Calculated properties

r²SCAN predicts that HfFeIr4Zn2 (#123) has a η_Q(Hf) of 0.00 and a η_Q(Fe) of 0.00.

r²SCAN shifted to the HSE06 gap gives LuRhO3 perovskite a refractive index for 589 nm light polarised parallel to the a-axis of 2.85, an index of refraction for b-polarized light (589 nm) of 2.68 and an index of refraction along c at a wavelength of 589 nm of 2.77.

r²SCAN predicts that PdPt6Zn (P4/mmm) has an average partial charge on palladium by Bader partitioning of 0.18 e, an average partial charge on platinum by Bader partitioning of -0.17 e and an average partial charge on zinc by Bader partitioning of 0.82 e.

r²SCAN+U gives RbAgPuCl6 (#163) a formation energy of -1.80 eV/atom.

r²SCAN+rVV10 with HSE06 band edges predicts that magnesium on the lithium site (Mg_{Li}) in LiTlS (#129) (in the growth environment that most promotes this defect) has a formation energy E_f of the defect with charge +1 for a Fermi level at the top of the valence band of -0.87 eV and a formation energy E_f of the defect with charge 0 for a Fermi level at the top of the valence band of 0.64 eV.

r²SCAN+rVV10 predicts that neutral interstitial yttrium (Y_{i}) in Y4FeGa12 (#229) (34-atom host supercell) has a density of electronic states g(E) within roughly 0.4 eV on either side of the Fermi level of 0.349 states/eV per atom, an electron spin polarization in an energy window around E_F of -16.11 % and a largest atomic spin magnetic moment of 2.003 μB.

r²SCAN predicts that Ca4SnS5 (I4) (at 300 K) has a median mean free path of heat carriers of 12 nm, a median group velocity of heat-carrying phonons of 2.7 km s⁻¹ and a median relaxation time of heat-carrying phonons of 5.0 ps.

r²SCAN predicts that Sc5Rh2PdIn2 (#127) has a V_zz at the Rh nucleus of -9.05 ×10²¹ V/m², a η_Q(Rh) of 0.68, a V_zz at the In nucleus of -5.66 ×10²¹ V/m², a η_Q(In) of 0.68, a magnitude of the In quadrupole coupling constant of 106 MHz and a highest nuclear quadrupole resonance frequency of indium of 16.9 MHz.

r²SCAN gives aluminogermanate sodalite Na4Al3Ge3O12I (at 300 kelvin) a frequency at 50% cumulative lattice thermal conductivity for 100 nm grains of 62 cm^-1 and a frequency at 90% cumulative lattice thermal conductivity for 100 nm grains of 164 cm^-1.

r²SCAN+rVV10 gives C9H12INO3 (P21) a cell volume per atom of 10.1 Å^3/atom.

HSE06 + SOC predicts that hole carriers in TeSe4 (#9) has a highest power factor normalised by the relaxation time at 300 K of 9.8 ×10¹⁰ W/(m K² s), a highest power factor normalised by the relaxation time at 600 K of 18 ×10¹⁰ W/(m K² s) and a highest power factor normalised by the relaxation time at 900 K of 24 ×10¹⁰ W/(m K² s).

the Boltzmann equation for a metal (on r²SCAN's electron-phonon coupling, with PBEsol's spin-orbit correction) predicts that HfTi2C3 (#164) (spin-orbit: if heavy) has an intrinsic (phonon-limited) resistivity ρ at 300 K of 14.01 uOhm cm, a phonon-limited resistivity at 300 K along the most conductive direction (r2SCAN, with any spin-orbit correction) of 13.55 uOhm cm, a resistivity anisotropy ρ_max/ρ_min (r2SCAN, with any spin-orbit correction) of 1.05, an electron MFP at 300 K (r²SCAN, incl. SOC correction if any) of 20.9 nm, a Drude momentum relaxation time of electrons at 300 K in r2SCAN, with any spin-orbit coupling correction included of 25.8 fs and an electrical resistivity of a square nanowire 8 nm wide at 300 K (r2SCAN, with any SOC correction) of 45.5 uOhm cm.

r²SCAN gives LaY4Au5 (#123) a shear modulus G of 31.0 GPa, a Young's modulus of 83.5 GPa, a Poisson ratio of 0.35, a ρ_calc of 10.3 g/cm³, a K of 89.8 GPa and an elastic anisotropy index Aᵁ of 0.04.

r²SCAN gives HfPdAg (#129) a d_NN(Hf–Pd) of 2.76 angstrom and a nearest-neighbour Ag–Ag distance of 2.84 angstrom.

HSE predicts that Pd5Al3 (#65) has a density of electronic states g(E) within roughly 0.2 eV on either side of the Fermi level of 0.276 states/eV per atom.

r²SCAN gives V6NiSn (Pm-3) a shear modulus G of 85 GPa and a Young's modulus of 221 GPa.

HSE gives titanium on the hafnium site (Ti_{Hf}) in lanthanum-hafnium-oxygen glass (18.2 at.% La, 18.2 at.% Hf and 63.6 at.% O) (remark: this method failed its lab check; a learned potential made the glass; the carrier often lies away from the defect) a site-to-site spread (1σ) of the (-1/-2) transition level above the valence band maximum of 0.25 eV.

HSE predicts that Na2CeGeSe4 (#10) has a calculated minimum vertical gap between the valence and conduction bands of 1.04 eV, a calculated band gap in the presence of spin-orbit coupling of 0.91 eV and a calculated min. direct gap (incl. SOC) of 0.93 eV.

r²SCAN predicts that Cu2PdSi (I-4m2) has a g(E_F) of 0.37 per eV per atom.

r²SCAN gives orthorhombic Fe3B (at 300 kelvin) a median mean free path of heat carriers of 30 nm, a median group velocity of heat-carrying phonons of 3.4 km s⁻¹ and a median relaxation time of heat-carrying phonons of 8.9 ps.

r²SCAN predicts that TiPtCuAu (#119) has a ⟨V_Bader⟩(Ti) of 9.4 Å³, a ⟨V_Bader⟩(Pt) of 19.4 Å³, a ⟨V_Bader⟩(Cu) of 11.7 Å³ and a ⟨V_Bader⟩(Au) of 18.7 Å³.

r²SCAN predicts that ZrNbBi (I4/mmm) has a formation energy of -0.27 eV/atom.

MACE-MPA-0 (machine-learned potential) gives ilmenite-type CaSnO3 (uniaxial strain ∥ [11-20]: -3%) a lowest optical phonon frequency at Γ (imaginary shown as negative) of 143.0 cm^-1.

r²SCAN with HSE06 band edges predicts that Cl on O's site in LaV3O9 (P21/m) (site 2e at 0.07 0.25 0.35) (remark: further charges may be stable) has an unpaired-spin count for q = +1 of 0.00 and an unpaired-spin count for q = 0 of 1.

r²SCAN+U predicts that MnAl2TiO6 (#146) has a largest phonon frequency in the Brillouin zone of 772 cm^-1, a highest zone-centre LO frequency of 772 cm^-1, an average phonon frequency ⟨ω⟩ of 423 cm^-1, a Debye temperature from the mean lattice vibrational frequency of 811 K, a largest gap in the phonon spectrum of 9 cm^-1 and a zero-point energy correction of 78.6 meV atom⁻¹.

r²SCAN+U predicts that Li3Fe5Cr10O24 (#8) has a bulk modulus B of 171 GPa.

r²SCAN+rVV10 predicts that AgSn4Te5 (#139) has a cell volume per atom of 29.9 Å^3/atom.

r²SCAN gives MnNiP2 (#26) a stiffness matrix element C11 of 158 GPa, a stiffness matrix element C12 of 18.8 GPa, a stiffness matrix element C13 of 36.7 GPa, a stiffness matrix element C22 of 204 GPa, a stiffness matrix element C23 of 56.5 GPa and a stiffness matrix element C33 of 282 GPa.

r²SCAN gives In3BP3Sb (#38) (remark: without LO-TO splitting) a highest optical phonon frequency at Γ of 582 cm^-1.

r²SCAN + SOC gives hole carriers in monoclinic La2Ti2O7 (remark: The holes are so heavy that they may hop rather than move in bands, which the calculation assumes) an absolute Seebeck coefficient S(T = 300 K) at doping level N = 1e+18 cm⁻³ of 695 μV/K, an absolute Seebeck coefficient S(T = 300 K) at doping level N = 1e+19 cm⁻³ of 497 μV/K, an absolute Seebeck coefficient S(T = 300 K) at doping level N = 1e+20 cm⁻³ of 301 μV/K and an absolute Seebeck coefficient S(T = 300 K) at doping level N = 1e+21 cm⁻³ of 117 μV/K.

r²SCAN+D4 predicts that the neutral copper interstitial (Cu_{i}) in low quartz (SiO2) (27-atom host supercell) has a total spin moment per cell of 1 μB and a largest atomic spin magnetic moment of 0.234 μB.

r²SCAN+U predicts that Sr2CoHfO6 (#123) has a formation energy of -2.77 eV/atom.